| formula | space group | system | theory | result |
|---|---|---|---|---|
| tetragonal CaZr$_{4}$Zn$_{5}$ | P4/mmm, no. 123 | - | r²SCAN+rVV10 | density of states within about 0.2 eV of the Fermi energy 0.350 states/eV per atom |
| cubic vanadium | Pm$\bar{3}$n, no. 223 | (0 0 1) surface, 4.1 Å slab | HSE06 hybrid DFT | density of states within about 0.2 eV of the Fermi energy 0.882 states/eV per atom |
| trigonal Ir$_{2}$Ga$_{2}$Ge | P$\bar{3}$m1, no. 164 | - | r2SCAN meta-GGA | density of states within about 0.2 eV of the Fermi energy 0.346 states/eV per atom |
| ScMoV4 | F-43m | - | r²SCAN+rVV10 | density of states within about 0.2 eV of the Fermi energy 1.907 states/eV per atom |
| Ta2MoGe2Si4 | C2 | at 6 GPa | N12 | density of states within about 0.2 eV of the Fermi energy 0.318 states/eV per atom |
| CrB-type NbB | Cmcm | (100) surface, 9.8 Å film | DFT (PBEsol) | density of states within about 0.2 eV of the Fermi energy 0.512 states/eV per atom |
| NbRhNi | Amm2 | (100) surface, 17.3 Å film | r2SCAN meta-GGA | density of states within about 0.2 eV of the Fermi energy 0.638 states/eV per atom |
| rhombohedral AuInPd | R$\bar{3}$m, no. 166 | - | r2SCAN meta-GGA | density of states within about 0.2 eV of the Fermi energy 0.339 states/eV per atom |
| tetragonal SrLa$_{2}$ | I4/mmm, no. 139 | - | DFT (PBEsol) | density of states within about 0.2 eV of the Fermi energy 1.147 states/eV per atom; average band velocity magnitude at E$_{F}$ 2.896 10⁵ m/s; arithmetic mean of the Voigt and Reuss shear moduli 13.08 GPa; isotropic Young's modulus in the Voigt–Reuss–Hill (VRH) scheme 32.51 GPa; elastic stiffness constant C$_{11}$ 46.59 GPa; elastic stiffness constant C$_{12}$ -0.92 GPa |
| tetragonal MoPt$_{4}$Ni$_{3}$ | I4/mmm, no. 139 | under 3 GPa | DFT (PBEsol) | density of states within about 0.2 eV of the Fermi energy 1.331 states/eV per atom |
| rhombohedral Sc$_{4}$AuCu$_{2}$Ga | R$\bar{3}$m, no. 166 | - | DFT (PBEsol) | density of states within about 0.2 eV of the Fermi energy 0.770 states/eV per atom; arithmetic mean of the Voigt and Reuss shear moduli 42.68 GPa; isotropic Young's modulus in the Voigt–Reuss–Hill (VRH) scheme 112.2 GPa; elastic stiffness constant C$_{11}$ 169.9 GPa; elastic stiffness constant C$_{12}$ 71.29 GPa; elastic stiffness constant C$_{13}$ 60.53 GPa |
| tetragonal Co$_{2}$NiGa$_{3}$ | P4/mmm, no. 123 | under biaxial strain of -1% in the (001) plane | OFR2 | density of states within about 0.2 eV of the Fermi energy 0.431 states/eV per atom; energy difference ΔE with respect to the unstrained lattice 0.182 meV/atom; average in-plane stress (σ$_{xx}$ + σ$_{yy}$)/2 (tensile > 0) -0.567 GPa |
| orthorhombic CoPt$_{2}$Al$_{2}$ | Imm2, no. 44 | - | DFT-LDA | density of states within about 0.2 eV of the Fermi energy 0.642 states/eV per atom |
| ordered W$_{0.5}$Mo$_{0.5}$Ge | - | (11$\bar{2}$0)-cut slab, film thickness ~10 Å | HSE06 hybrid DFT | density of states within about 0.2 eV of the Fermi energy 0.373 states/eV per atom |
| tetragonal FeCo$_{4}$Al$_{3}$ | P4/mmm, no. 123 | (1 1 0) surface, 4.0 Å slab | r2SCAN meta-GGA | density of states within about 0.2 eV of the Fermi energy 0.588 states/eV per atom; spin polarisation near the Fermi level -43.31 %; largest on-site spin moment 3.076 μ_B |
| Mg2NbPd3 | P4/mmm | - | DFT (PBEsol) | density of states within about 0.2 eV of the Fermi energy 0.450 states/eV per atom; arithmetic mean of the Voigt and Reuss shear moduli 62.74 GPa; isotropic Young's modulus in the Voigt–Reuss–Hill (VRH) scheme 162.6 GPa; elastic stiffness constant C$_{11}$ 232.8 GPa; elastic stiffness constant C$_{12}$ 71.18 GPa; elastic stiffness constant C$_{13}$ 105.2 GPa |